First-principles data

1. magnesium silicofluoride in Fm-3m, No. 225: N12 bulk modulus 95 GPa
2. Y2IrO6 in P42/mnm: DFT (r2SCAN) bulk modulus 169 GPa